According to LDA, ScNiP in No. 216 has a unit cell volume (Z = 4) of 172.4 Å³. According to LDA, InAl₃Sb₄ in No. 25 has a cell volume of 227.0 Å³, a number of atoms in the cell of 8 and a volume per atom of 28.37 Å³. At the r2SCAN+rVV10 level, tin monoselenide in No. 65 shows a unit-cell volume of 316.8 Å³ and a number of atoms in the cell of 12. At the r²SCAN level, Fe₅Ir in No. 65 shows a unit cell volume of 148.3 Å³ and a number of atoms in the cell of 12.